Simulation summary

With r2SCAN+rVV10 shifted to the HSE06 gap, we obtain for InS in Immm a computed absorption edge offset above Eg of 0.12 eV, a direct-transition absorption onset at α = 10 × 10⁴ cm⁻¹ of 3.06 eV, an α_dir(589 nm) of 0.00 per μm and a photovoltaic efficiency limit of a 0.5 μm film from direct optical transitions of 14.2 %.

Calculations on In2P2S6 in Pc with r2SCAN+rVV10 shifted to the HSE06 gap yield a computed absorption edge offset above Eg of 0.17 eV, a direct-transition absorption onset at α = 10 × 10⁴ cm⁻¹ of 2.87 eV, an α_dir(589 nm) of 8.8 per μm and a photovoltaic efficiency limit of a 0.5 μm film from direct optical transitions of 27.6 %.

Calculations on NpI4Cl in I4/m with r2SCAN+rVV10 shifted to the HSE06 gap yield a computed absorption edge offset above Eg of 0.10 eV, a direct-transition absorption onset at α = 10 × 10⁴ cm⁻¹ of 0.96 eV, an α_dir(589 nm) of 16 per μm and a photovoltaic efficiency limit of a 0.5 μm film from direct optical transitions of 20.0 %.

Calculations on PuPbAgO5 in C2/c with r2SCAN shifted to the HSE06 gap yield a computed absorption edge offset above Eg of 0.04 eV, a direct-transition absorption onset at α = 10 × 10⁴ cm⁻¹ of 2.21 eV, an α_dir(589 nm) of 1.9 per μm and a photovoltaic efficiency limit of a 0.5 μm film from direct optical transitions of 20.6 %.

Calculations on Ag3WCl8 in C222 with r2SCAN+U+rVV10 shifted to the HSE06 gap yield a computed absorption edge offset above Eg of 0.23 eV, a direct-transition absorption onset at α = 10 × 10⁴ cm⁻¹ of 2.37 eV, an α_dir(589 nm) of 4.2 per μm and a photovoltaic efficiency limit of a 0.5 μm film from direct optical transitions of 24.3 %.